Calculated properties

vdW-DF-C09 run on Sc₃MgO (Pm-3m) finished: frequency of the lowest Γ-point optical mode (negative values denote imaginary frequencies) = 204.4 cm^-1